DFT-r2SCAN predicts that HfZr2TaN in P4/mmm has an avg. Bader vol. (Hf) of 16.6 Å³, an avg. Bader vol. (Zr) of 15.7 Å³, an avg. Bader vol. (Ta) of 30.0 Å³ and an avg. Bader vol. (N) of 11.7 Å³. DFT-r2SCAN predicts that ScZrNiCu in Amm2 has an avg. Bader vol. (Sc) of 11.4 Å³, an avg. Bader vol. (Zr) of 15.8 Å³, an avg. Bader vol. (Ni) of 20.3 Å³ and an avg. Bader vol. (Cu) of 20.2 Å³. r2SCAN+rVV10 gives C13H11NO in P-1 an avg. Bader vol. (C) of 10.3 Å³, an avg. Bader vol. (H) of 5.7 Å³, an avg. Bader vol. (O) of 18.0 Å³ and an avg. Bader vol. (N) of 13.7 Å³. r2SCAN+rVV10 gives AuInTe in P3m1 an avg. Bader vol. (Au) of 24.6 Å³, an avg. Bader vol. (In) of 19.8 Å³ and an avg. Bader vol. (Te) of 29.8 Å³.